Computed values

| Formula | Symmetry | Case | Functional | Cleaving energy [J m-2] |
|---|---|---|---|---|
| Sb2S3 | C2/m | sheet, 2 layers | PET-OMAD-S+D3(BJ) (machine-learned potential) | 0.55 |
| InS | P6₃/mmc, #194 | atomically thin sheet, 2 layers thick | PBE+D3(BJ) | 0.29 |